Formula, Symmetry, Functional, Result
full-Heusler Ba₂AuSb, -, PET-OMat-S (machine-learned potential), unit cell volume (Z = 4) 579.6 Å³
NbWRu₆Si₄, "I4/mmm, No. 139", HISS, unit cell volume 309.9 Å³; number of atoms in the cell 24
AuAlS2, I4/mcm, GGA-PBEsol, unit cell volume 299.3 Å³; number of atoms in the cell 16
Rb₂NaScCl₆, "Fm-3m, No. 225", PET-OMat-S+D3(BJ) (machine-learned potential), conventional cell volume 1108 Å³; number of atoms in the cell 40
C₁₂H₁₄CaN₈, "P2₁/c, No. 14", r2SCAN+rVV10, unit-cell volume (70 atoms) 702.1 Å³; volume per atom 10.03 Å³
FeAs, P63/mmc, r²SCAN, volume of the unit cell 60.28 Å³; number of atoms in the cell 4; volume per atom 15.07 Å³
Mg₂Co₃Ni₃C₂, "P-4m2, No. 115", PET-OMat-S (machine-learned potential), volume of the unit cell 108.7 Å³; number of atoms in the cell 10; volume per atom 10.87 Å³
Dy₃Au₄Si₄, "Immm, No. 71", r²SCAN, cell volume 429.9 Å³; number of formula units Z 2; volume per atom 19.54 Å³
Ca10(PO4)6S, P-3, r²SCAN, volume of the conventional unit cell (Z = 1) 527.7 Å³; volume per atom 12.87 Å³
MgCdZnS3, Cm, r2SCAN+D3(BJ)-ATM, unit cell volume 265.8 Å³; number of formula units Z 2
CsZr₆Nb₆Ge₁₂Sb₈Te₄, "Fmmm, No. 69", r2SCAN+rVV10, cell volume (Z = 4) 3527 Å³
BaPBiO₆, "P312, No. 149", AM05, conventional cell volume (9 atoms) 135.0 Å³
ordered Sc₀.₅In₀.₅N, "P4/mmm, No. 123", GGA-PBE, volume of the unit cell (4 atoms) 49.11 Å³
BaIn₂Br₄, "P2₁/m, No. 11", r2SCAN+rVV10, cell volume V 465.5 Å³; number of atoms in the cell 14
PbB₂HfSe₆, "R-3, No. 148", r²SCAN, volume of the unit cell (hexagonal axes) 758.7 Å³; number of formula units Z 3
BaH2, Pnma, revPBE, unit cell volume (Z = 4) 230.5 Å³
W4BO, I-4m2, PET-MAD-S 1.6 (machine-learned potential), volume of the unit cell 150.2 Å³; number of formula units Z 2
Eu₂O₂(SO₄), "C2/c, No. 15", LAK, volume of the unit cell 459.0 Å³; number of formula units Z 4; volume per atom 12.75 Å³
SrIn₂Al₂, "Imm2, No. 44", GGA-PBE, cell volume (10 atoms) 260.1 Å³; volume per atom 26.01 Å³
IrPS, P213, r2SCAN0, volume of the unit cell 178.4 Å³; number of atoms in the cell 12
Sr₃MgSe₄, "P4/mmm, No. 123", GGA-PBEsol, unit cell volume 222.4 Å³; number of formula units Z 1
Hf₃ZrSn₂S₄Se₈, "Cm, No. 8", MACE-MPA-0+D3(BJ) (machine-learned potential), unit-cell volume 855.1 Å³; number of atoms in the cell 36
Cs₃PbHg₂Cl₉, "P-3m1, No. 164", r2SCAN+rVV10, cell volume (Z = 1) 468.4 Å³
InAl₃PSb₃, "Pmm2, No. 25", GGA-PBEsol, unit cell volume (8 atoms) 224.0 Å³; volume per atom 28.00 Å³
CsScSe₂, "P6₃/mmc, No. 194", r2SCANh, unit cell volume (8 atoms) 233.0 Å³; volume per atom 29.13 Å³
TlIn7P8S32, P-4, HSE06+D3, cell volume (48 atoms) 1111 Å³
Y₂Zr₂O₇, "P2₁, No. 4", r²SCAN, volume of the conventional unit cell (Z = 4) 579.5 Å³
BiAlO₃, "R-3c, No. 167", r²SCAN, "unit cell volume (hexagonal axes, Z = 6) 324.7 Å³"
Cd₃Se₂Te, "C2, No. 5", PET-OMat-S+D3(BJ) (machine-learned potential), unit cell volume 319.9 Å³; number of atoms in the cell 12
Hg₂Mg₃ZnSe₆, "P1, No. 1", MACE-MPA-0 (machine-learned potential), cell volume 333.0 Å³; number of formula units Z 1; volume per atom 27.75 Å³
Pb2SSe, R-3m, PET-OMat-S (machine-learned potential), volume of the conventional unit cell (hexagonal axes) 342.2 Å³; number of atoms in the cell 12; volume per atom 28.52 Å³
AlBAs2, P3m1, r²SCAN, cell volume V 218.6 Å³; number of atoms in the cell 12; volume per atom 18.21 Å³